Sc3AsTe3 (P6_3/m), absolute temperature 600 K by r2SCAN+rVV10 (remark: metallic, and in good metals electrons carry most of the heat; the lattice part leaves out scattering by electrons, so may be too high) → lattice thermal conductivity (a) 0.90 W/(m K), lattice thermal conductivity (b) 0.90 W/(m K), lattice thermal conductivity (c) 2.3 W/(m K)
TeO3 (R-3c), at 300 K by r²SCAN → lattice thermal conductivity 60 W/(m K), isotopically pure lattice thermal conductivity 62 W/(m K), lattice thermal conductivity in 100 nm grains 28 W/(m K), lattice thermal diffusivity 23 mm²/s, isochoric heat capacity 2.56 MJ/(m³ K), heat capacity weighted anharmonic linewidth percent of frequency 0.66
CrUSe3 (Pnma), absolute temperature 600 K by r²SCAN → lattice thermal conductivity (a) 0.71 W/(m K), lattice thermal conductivity (b) 0.65 W/(m K), lattice thermal conductivity (c) 0.55 W/(m K)
tungstenite (tungsten disulfide) (P6_3/mmc), absolute temperature 600 K by r2SCAN+rVV10 → lattice thermal conductivity (a) 94 W/(m K), lattice thermal conductivity (b) 94 W/(m K), lattice thermal conductivity (c) 1.9 W/(m K)
CoInCr4Se8 (F-43m), absolute temperature 300 K by r²SCAN (remark: metallic, and in good metals electrons carry most of the heat; the lattice part leaves out scattering by electrons, so may be too high) → lattice thermal conductivity 2.1 W/(m K), isotopically pure lattice thermal conductivity 2.1 W/(m K), lattice thermal conductivity in 100 nm grains 1.5 W/(m K), lattice thermal diffusivity 1.2 mm²/s, isochoric heat capacity 1.80 MJ/(m³ K), heat capacity weighted anharmonic linewidth percent of frequency 1.7
InCrSbO6 (P4_2nm), absolute temperature 600 K by r2SCAN+U → lattice thermal conductivity 6.2 W/(m K), isotopically pure lattice thermal conductivity 6.2 W/(m K), lattice thermal conductivity in 100 nm grains 4.8 W/(m K), lattice thermal diffusivity 1.8 mm²/s, isochoric heat capacity 3.38 MJ/(m³ K), heat capacity weighted anharmonic linewidth percent of frequency 3.4
Mo2SeS3 (P-6m2), absolute temperature 600 K by r2SCAN+rVV10 → lattice thermal conductivity (a) 41 W/(m K), lattice thermal conductivity (b) 41 W/(m K), lattice thermal conductivity (c) 0.69 W/(m K)
InGeSe3 (P-31m), absolute temperature 600 K by r2SCAN+rVV10 → lattice thermal conductivity (a) 2.2 W/(m K), lattice thermal conductivity (b) 2.2 W/(m K), lattice thermal conductivity (c) 0.65 W/(m K)
hexagonal BaTcO3, absolute temperature 600 K by r²SCAN → lattice thermal conductivity (a) 2.9 W/(m K), lattice thermal conductivity (b) 2.9 W/(m K), lattice thermal conductivity (c) 2.6 W/(m K)
MgRu2O6 (P4_2/mnm), absolute temperature 300 K by r²SCAN → lattice thermal conductivity (a) 19 W/(m K), lattice thermal conductivity (b) 19 W/(m K), lattice thermal conductivity (c) 23 W/(m K)
nickel metavanadate (C2/m), absolute temperature 300 K by r2SCAN+U → lattice thermal conductivity (a) 5.1 W/(m K), lattice thermal conductivity (b) 6.8 W/(m K), lattice thermal conductivity (c) 4.4 W/(m K)
Ba3P3N7 (P2/c), absolute temperature 600 K by r²SCAN → lattice thermal conductivity 3.3 W/(m K), isotopically pure lattice thermal conductivity 3.3 W/(m K), lattice thermal conductivity in 100 nm grains 2.4 W/(m K), lattice thermal diffusivity 1.4 mm²/s, isochoric heat capacity 2.40 MJ/(m³ K), heat capacity weighted anharmonic linewidth percent of frequency 2.2